| Formula | Symmetry | Method | Remark | Result |
|---|---|---|---|---|
| rhombohedral BiCs<sub>3</sub>Sn<sub>3</sub> | R3c | r2SCAN+rVV10 | - | unit cell volume (hexagonal axes) 1990 Å³; number of formula units Z 6 |
| rhombohedral IrRu<sub>3</sub>Sc<sub>2</sub> | R-3m | GGA-PBEsol | - | volume of the conventional unit cell (hexagonal axes) 287.6 Å³; number of atoms in the cell 18; volume per atom 15.98 Å³ |
| rhombohedral ordered Ta<sub>0.25</sub>Nb<sub>0.75</sub>C | R-3m | r²SCAN | - | unit cell volume (hexagonal axes, 24 atoms) 269.2 Å³; volume per atom 11.22 Å³ |
| cubic BiILi<sub>2</sub>O<sub>6</sub> | Fm-3m | MACE-MPA-0 (machine-learned potential) | - | unit cell volume (Z = 4) 582.4 Å³ |
| tetragonal AsCd<sub>2</sub>H | P4/mmm | GGA-PBE | - | cell volume (4 atoms) 76.30 Å³; volume per atom 19.08 Å³ |
| TlCu3Se2 | C2/m | r²SCAN | - | volume of the unit cell (Z = 4) 472.3 Å³ |
| tetragonal GeLi<sub>2</sub>MgSe<sub>4</sub> | I-42m | r²SCAN | - | unit-cell volume 383.6 Å³; number of formula units Z 2 |
| 1T-tin diselenide | - | r2SCAN0 | - | cell volume 82.53 Å³; number of formula units Z 1 |
| hexagonal Be<sub>2</sub>LaPt<sub>3</sub> | P6/mmm | GGA-PBEsol | - | conventional cell volume (6 atoms) 91.86 Å³ |
| tetragonal Cl<sub>2</sub>F<sub>4</sub>LuY | I4/mmm | GGA-PBEsol | - | unit-cell volume 380.3 Å³; number of formula units Z 2 |
| rhombohedral AsGa<sub>4</sub>P<sub>3</sub> | R3m | GFN1-xTB (tight binding) | - | cell volume V (hexagonal axes) 548.0 Å³; number of formula units Z 3 |
| tetragonal CNiY<sub>2</sub>Zn | P4/mmm | r²SCAN | - | cell volume (Z = 1) 90.55 Å³; volume per atom 18.11 Å³ |
| tetragonal Mn<sub>2</sub>Nb<sub>3</sub>Zn | P4/mmm | r²SCAN | - | unit cell volume 88.98 Å³; number of formula units Z 1 |
| monoclinic ordered Sn<sub>4</sub>BiAs<sub>1.5</sub>P<sub>0.5</sub> | Pm | MACE-MPA-0 (machine-learned potential) | - | unit cell volume 381.5 Å³; number of atoms in the cell 14 |
| γ-GeSe<sub>4</sub>Sr<sub>2</sub> | - | GGA-PBEsol | - | unit cell volume (Z = 4) 791.8 Å³ |
| montroydite (HgO) | Pnma | r²SCAN | - | volume of the unit cell 133.9 Å³; number of atoms in the cell 8; volume per atom 16.74 Å³ |
| TiRuCu2 | P4/mmm | GGA-PBEsol | - | volume of the conventional unit cell (Z = 1) 50.79 Å³ |
| tetragonal Al<sub>2</sub>CuRh<sub>3</sub> | P4/mmm | MACE-MPA-0 (machine-learned potential) | - | unit cell volume 80.33 Å³; number of formula units Z 1; volume per atom 13.39 Å³ |
| orthorhombic yttrium tritelluride | Cmcm | B3LYP | it relaxed far from the starting structure | volume of the conventional unit cell 654.4 Å³; number of formula units Z 4; volume per atom 40.90 Å³ |
| Ca2Ag5Al5 | Amm2 | r²SCAN | - | unit cell volume 485.5 Å³; number of formula units Z 2; volume per atom 20.23 Å³ |
| monoclinic sulfur dibromide | Cc | r2SCAN+D4 | - | unit cell volume 367.8 Å³; number of formula units Z 4 |
| orthorhombic PdRhTi<sub>4</sub> | Cmmm | r²SCAN | - | unit-cell volume (Z = 2) 186.8 Å³ |
| tetragonal GeO<sub>8</sub>Ta<sub>3</sub> | I-42m | MACE-MPA-0 (machine-learned potential) | - | conventional cell volume 279.1 Å³; number of atoms in the cell 24 |
| monoclinic Bi<sub>5</sub>Sb<sub>3</sub>Se<sub>12</sub> | Pm | PBE+D3(BJ) | - | cell volume V 541.0 Å³; number of atoms in the cell 20 |
| orthorhombic Ba<sub>2</sub>OSe | Pnma | r2SCAN+rVV10 | - | volume of the unit cell (16 atoms) 508.6 Å³; volume per atom 31.79 Å³ |
| Mo4B2SnGe | P-6m2 | HSE | - | cell volume V 112.3 Å³; number of formula units Z 1 |
| AlSi3O2N4H | Amm2 | r²SCAN | - | cell volume V (22 atoms) 218.5 Å³ |
| rhombohedral BaO<sub>8</sub>V<sub>2</sub>Zn<sub>2</sub> | R-3 | r²SCAN | - | unit cell volume (hexagonal axes) 500.8 Å³; number of formula units Z 3 |
| tetragonal HfInSc<sub>2</sub> | P4/mmm | HSE | - | unit cell volume (Z = 1) 91.88 Å³ |
| SnGe2SiO8 | Imm2 | rigid-ion Morse (force field) | - | cell volume V 234.5 Å³; number of atoms in the cell 24; volume per atom 9.771 Å³ |
| rhombohedral As<sub>2</sub>CSr | R-3m | r²SCAN | - | unit cell volume (hexagonal axes, 12 atoms) 408.7 Å³ |
| Li14Si3O13 | C2 | r²SCAN | - | volume of the unit cell (Z = 2) 551.4 Å³ |